Simulation summary

Q: What does DFT (PBEsol) give for ZnGeO₃ (Amm2)?
A: The unit cell volume (Z = 2) is 142.6 Å³.

Task: estimate the DFT (PBEsol) result for Ti3RuCoCu (P4mm).
Answer: unit cell volume 81.58 Å³ and number of formula units Z 1

Q: What does r2SCAN meta-GGA give for SnF₄ (I4₁/a)?
A: The unit cell volume (Z = 4) is 235.2 Å³ and the volume per atom is 11.76 Å³.

Task: estimate the r2SCAN+rVV10 result for Cs₃Ce₃PuSe₈ (R-3m).
Answer: unit cell volume (hexagonal axes) 1621 Å³, number of atoms in the cell 45 and volume per atom 36.03 Å³

Task: estimate the SevenNet-0 (machine-learned potential) result for SnGeO₄ (Cmmm).
Answer: unit cell volume 133.8 Å³, number of atoms in the cell 12 and volume per atom 11.15 Å³

Task: estimate the optB88-vdW result for GaGeTe (R-3m).
Answer: unit cell volume (hexagonal axes, 18 atoms) 518.0 Å³ and volume per atom 28.78 Å³

Task: estimate the PET-MAD-S 1.6 (machine-learned potential) result for MgZnO₂ (R-3m).
Answer: unit cell volume (hexagonal axes) 114.4 Å³ and number of formula units Z 3

Q: What does DFT (PBE) give for La₉Mn₈Fe₂As₁₀ (Immm)?
A: The unit cell volume (58 atoms) is 1191 Å³.

Q: What does DFT (PBEsol) give for Zr₁₂AlGaO₂ (R-3)?
A: The unit cell volume (hexagonal axes) is 916.3 Å³ and the number of atoms in the cell is 48.

Q: What does r2SCAN+rVV10 give for Pd₂ZrSn (Fm-3m)?
A: The unit cell volume (Z = 4) is 283.4 Å³.

Task: estimate the SevenNet-l3i5 (machine-learned potential) result for Mn₃AlC (Pm-3m).
Answer: unit cell volume 55.22 Å³ and number of formula units Z 1

Task: estimate the HSE06 hybrid DFT result for Co₂NbGe₂ (I4/mmm).
Answer: unit cell volume (Z = 2) 135.0 Å³ and volume per atom 13.50 Å³

Q: What does r2SCAN+rVV10 give for TbH₂I (R-3m)?
A: The unit cell volume (hexagonal axes) is 426.5 Å³ and the number of atoms in the cell is 24.

Q: What does DFT (PBEsol) give for WGeSi (I4mm)?
A: The unit cell volume (6 atoms) is 84.90 Å³.

Q: What does r2SCAN+rVV10 give for TiNb₆Se₁₃ (Pm)?
A: The unit cell volume (80 atoms) is 2132 Å³.

Q: What does DFT (PBE) give for face-centered cubic Li?
A: The unit cell volume (4 atoms) is 81.01 Å³.